DFT results

We ran r2SCAN+D3(BJ) on GaSBr (space group #31) and found that its unit cell volume is 153.3 Å³ and its number of atoms in the cell is 6.

When Ga2S2Te (space group Cc) is calculated with HSE06, the unit cell volume is 527.5 Å³, the number of formula units Z is 4 and the volume per atom is 26.38 Å³.

When InAgNi (space group #156) is calculated with PBEsol, the unit cell volume is 93.90 Å³, the number of formula units Z is 2 and the volume per atom is 15.65 Å³.

We ran r2SCAN+rVV10 on ScAgS2 (space group #20) and found that its unit cell volume is 313.3 Å³ and its number of formula units Z is 4.

When KLaSn2O6 (space group P4/mmm) is calculated with LDA, the unit cell volume (Z = 1) is 130.5 Å³.

We ran MACE-MPA-0 (machine-learned potential) on Co7Zr4Ge6 (space group #229) and found that its unit cell volume is 496.3 Å³, its number of atoms in the cell is 34 and its volume per atom is 14.60 Å³.

We ran r2SCAN+rVV10 on Nb6I13F (space group #9) and found that its unit cell volume (Z = 4) is 2758 Å³ and its volume per atom is 34.48 Å³.

We ran vdW-DF-cx on SrAu2Zn (space group R-3m) and found that its unit cell volume (hexagonal axes) is 268.0 Å³, its number of formula units Z is 3 and its volume per atom is 22.33 Å³.

When SnTiBa2O6 (space group #38) is calculated with r2SCAN+rVV10, the unit cell volume (Z = 2) is 269.8 Å³.

When chalcopyrite BeGeN2 is calculated with rMS-RPBEl, the unit cell volume (Z = 4) is 149.5 Å³ and the volume per atom is 9.346 Å³.

We ran r2SCAN on Na2H6SeSO10 (space group P1) and found that its unit cell volume is 221.7 Å³ and its number of formula units Z is 1.

We ran HSE06 on ZnGa2 (space group #12) and found that its unit cell volume is 103.8 Å³, its number of atoms in the cell is 6 and its volume per atom is 17.30 Å³.

When Sr3(CN2)2Te (space group P-3m1) is calculated with r2SCAN, the unit cell volume (10 atoms) is 212.1 Å³.

We ran r2SCAN+U on MnCu15Lu16O48 (space group #1) and found that its unit cell volume (Z = 1) is 864.8 Å³.

We ran MEAM (force field) on FeNi (space group #187) and found that its unit cell volume is 22.92 Å³, its number of formula units Z is 1 and its volume per atom is 11.46 Å³.

When marcasite-type RuAs2 (space group #58) is calculated with PBE, the unit cell volume (Z = 2) is 103.0 Å³.